YCo2B6 (Cmmm) by PBE => unit cell volume (Z = 2) 161.3 Å³
orthorhombic BaClBr (Pnma) by r2SCAN => unit cell volume 404.9 Å³, number of formula units Z 4
tetragonal Ga₂PAs (P4̄m2) by PBEsol => unit cell volume 170.7 Å³, number of formula units Z 2
MgHg2Te3 (I-4m2) by PBE+D3 => unit cell volume (Z = 2) 406.4 Å³
trigonal SnCSi (P3̄m1) by HSE06 => unit cell volume 103.4 Å³, number of atoms in the cell 6, volume per atom 17.24 Å³
cubic PbFe₃Ti₄O₁₂ (lead iron titanium oxide) (Im3̄) by r2SCAN+U => unit cell volume (40 atoms) 427.6 Å³
monoclinic CdZnTe₂ (cadmium zinc telluride) (Cm) by PBEsol => unit cell volume 494.0 Å³, number of formula units Z 4
tetragonal intermetallic HfTa₂Cu (P4/mmm) by r2SCAN+SOC => unit cell volume 69.42 Å³, number of formula units Z 1
half-Heusler NiMnSb by PBEsol => unit cell volume (Z = 4) 197.1 Å³, volume per atom 16.42 Å³
rhombohedral Ga₃PO₇ (R3m) by GFN1-xTB (tight binding) => unit cell volume (hexagonal axes, Z = 3) 390.6 Å³, volume per atom 11.84 Å³
triclinic AgGeSiAs₃ (P1) by PBEsol => unit cell volume 137.2 Å³, number of atoms in the cell 6, volume per atom 22.86 Å³
tetragonal intermetallic BaLa₄ (I4/mmm) by PBEsol => unit cell volume 368.3 Å³, number of atoms in the cell 10
orthorhombic Ta₅Nb₃N₈ (tantalum niobium nitride) (Amm2) by WC => unit cell volume 337.5 Å³, number of formula units Z 2
rhombohedral Be₃CdMg₃S₇ (beryllium cadmium magnesium sulfide) (R3m) by PET-OMAD-S (machine-learned potential) => unit cell volume (hexagonal axes) 800.2 Å³, number of formula units Z 3
rhombohedral PtHfSe₂S₂ (R3̄m) by r2SCAN+D4 => unit cell volume (hexagonal axes, 18 atoms) 416.5 Å³
BaSrPt2Ni2 (Imm2) by PBEsol => unit cell volume 219.7 Å³, number of formula units Z 2
CrNi5 (P4/mmm) by PBEsol => unit cell volume 62.75 Å³, number of atoms in the cell 6, volume per atom 10.46 Å³
Co4Mn11O24 (Pmn21) by r2SCAN+U => unit cell volume (78 atoms) 803.4 Å³, volume per atom 10.30 Å³
La4Al (C2/m) by r2SCAN => unit cell volume (20 atoms) 658.8 Å³
tetragonal CaPbSe₂ (calcium lead selenide) (I4₁/amd) by r2SCAN+rVV10 => unit cell volume 440.6 Å³, number of formula units Z 4
CuIrPt2Ni4Al8 (C2/m) by PBEsol => unit cell volume (Z = 2) 410.1 Å³
orthorhombic IrAsTe (Pmn2₁) by rev-vdW-DF2 => unit cell volume 128.3 Å³, number of formula units Z 2, volume per atom 21.39 Å³
triclinic RbSbCl₃F (P1) by AM05 => unit cell volume 192.5 Å³, number of formula units Z 1, volume per atom 32.08 Å³
tetragonal intermetallic Ta₄FeCo (I422) by EAM (force field) => unit cell volume 188.7 Å³, number of atoms in the cell 12